Computed values

compound; space group; case; theory; remark; result
Y2PoSe2; #71; -; r²SCAN+rVV10; -; energy offset between the first and second valence bands 0.20 eV
baddeleyite (ZrO2); -; complex formed by niobium incorporated on the zirconium sublattice and fluorine incorporated on the oxygen sublattice; r²SCAN; -; "(+2/+1) charge transition level above the VBM 2.94 eV; (+1/0) charge transition level above the VBM 3.39 eV"
Mg3MoO6; #146; -; r²SCAN; -; "linear pressure coefficient of Eg 7.5 meV/GPa; calculated volume deformation potential of the band gap aV -1.13 eV; calculated volume deformation potential of the minimum direct band gap -1.21 eV; bulk modulus B 150 GPa"
UCoGa; #189; -; r²SCAN; doubtful; K0 123 GPa
Sr6Bi2P; #14; -; r²SCAN+rVV10; -; "zz component of the Bi electric-field-gradient tensor in its principal axis system -18.8 ×10²¹ V/m²; asymmetry parameter of the electric field gradient at Bi 0.75; magnitude of e²qQ/h at the Bi site 192 MHz; frequency of the uppermost Bi NQR line 30.5 MHz; zz component of the P electric-field-gradient tensor in its principal axis system -2.02 ×10²¹ V/m²; asymmetry parameter of the electric field gradient at P 0.73"
TiP2S6; Fdd2; -; r²SCAN; -; ⟨ħω_LO⟩ 43 meV
Ag2SnSb; #12; -; r²SCAN; -; "ε1 at 633 nm -13; ε2 at 633 nm 24"
Sr3O2(AsO4); #36; -; r²SCAN and HSE06; -; "longitudinal piezoelectric e constant maximised over direction 0.38 C/m²; effective d33 along the optimum direction 3.1 pC/N; max. shear d coefficient 3.7 pC/N; magnitude of the hydrostatic piezoelectric coefficient dh 4.8 pC/N; maximum longitudinal piezoelectric voltage coefficient 31.5 mV m/N; largest squared thickness coupling factor 1.1 %"